{"formula": "Re5S2Se4Te4", "sg": "P3m1", "xc": "rev-vdW-DF2", "unit cell volume [Å³]": 317.7, "number of formula units Z": 1, "volume per atom [Å³]": 21.18}
{"formula": "Ba3 O9 Sc4", "sg": "R-3m, no. 166", "xc": "r2SCAN", "unit cell volume (hexagonal axes, Z = 3) [Å³]": 691.2}
{"formula": "Cr1 O6 Rh2 V1", "sg": "P21, no. 4", "xc": "r2SCAN+U", "unit cell volume [Å³]": 197.8, "number of atoms in the cell": 20}
{"formula": "CaIrGe3", "sg": "I4mm", "xc": "r2SCAN+SOC", "unit cell volume [Å³]": 194.8, "number of atoms in the cell": 10, "volume per atom [Å³]": 19.48}
{"formula": "Mg1 O5 Ti1 Zr1", "sg": "Cmc21, no. 36", "xc": "mBEEF", "unit cell volume [Å³]": 395.6, "number of formula units Z": 4}
{"formula": "As2 Sb2 Sn2 Sr1", "sg": "R-3m, no. 166", "xc": "r2SCAN", "unit cell volume (hexagonal axes) [Å³]": 609.2, "number of formula units Z": 3}
{"formula": "Ga1 La1 Se1 Te1", "sg": "Pm, no. 6", "xc": "PBEsol", "unit cell volume (8 atoms) [Å³]": 209.3}
{"formula": "tetragonal AIS", "xc": "PBE0", "unit cell volume [Å³]": 396.2, "number of atoms in the cell": 16}
{"formula": "Cs2 F1 I1", "sg": "P4/mbm, no. 127", "xc": "BLYP", "unit cell volume [Å³]": 344.4, "number of atoms in the cell": 8, "volume per atom [Å³]": 43.04}
{"formula": "Ti2CuPdGa2", "sg": "P-6m2", "xc": "r2SCAN", "unit cell volume [Å³]": 88.56, "number of formula units Z": 1, "volume per atom [Å³]": 14.76}
{"formula": "Na3NbO8", "sg": "I-42m", "xc": "PBE", "unit cell volume [Å³]": 313.1, "number of atoms in the cell": 24, "volume per atom [Å³]": 13.04}
{"formula": "tin(IV) selenide", "sg": "I-42d, no. 122", "xc": "PBE", "unit cell volume [Å³]": 414.8, "number of atoms in the cell": 12}
{"formula": "Pd5 Ru1", "sg": "Cmmm, no. 65", "xc": "SevenNet-0 (machine-learned potential)", "unit cell volume [Å³]": 183.0, "number of atoms in the cell": 12, "volume per atom [Å³]": 15.25}
{"formula": "Bi1 La1 Na2 S2 Se2", "sg": "P2/m, no. 10", "xc": "r2SCAN", "unit cell volume (Z = 1) [Å³]": 210.6}
{"formula": "Bi1 H1 Rh3", "sg": "Pm-3m, no. 221", "xc": "r2SCAN", "unit cell volume [Å³]": 66.00, "number of atoms in the cell": 5, "volume per atom [Å³]": 13.20}
{"formula": "TlSe-type KInS2", "xc": "PBEsol", "unit cell volume (Z = 4) [Å³]": 396.1}
{"formula": "O6 Pd1 V2", "sg": "C2/m, no. 12", "xc": "r2SCAN", "unit cell volume (18 atoms) [Å³]": 200.3, "volume per atom [Å³]": 11.13}
{"formula": "Mg2 S1 Se4 Te1 Zn4", "sg": "P1, no. 1", "xc": "r2SCAN", "unit cell volume (12 atoms) [Å³]": 291.4, "volume per atom [Å³]": 24.28}
{"formula": "ZrReTe", "sg": "P4/nmm", "xc": "r2SCAN+rVV10", "unit cell volume (6 atoms) [Å³]": 130.9, "volume per atom [Å³]": 21.81}
{"formula": "Ga1 N8 Sc1 Y6", "sg": "P3m1, no. 156", "xc": "SevenNet-0+D3(BJ) (machine-learned potential)", "unit cell volume [Å³]": 255.4, "number of formula units Z": 1}
{"formula": "H2 Hf1 Mo1 O6", "sg": "R-3, no. 148", "xc": "PBE", "unit cell volume (hexagonal axes, 30 atoms) [Å³]": 275.1}
{"formula": "Co3 Lu1 Sc1 Ti1", "sg": "C2/m, no. 12", "xc": "PBEsol", "unit cell volume [Å³]": 349.9, "number of atoms in the cell": 24}
{"formula": "GaIn3As3Sb", "sg": "P3m1", "xc": "HSE06", "unit cell volume (8 atoms) [Å³]": 229.6}
{"formula": "Pb1 S2 Sn1", "sg": "P21/m, no. 11", "xc": "rVV10", "unit cell volume (Z = 2) [Å³]": 211.4, "volume per atom [Å³]": 26.43}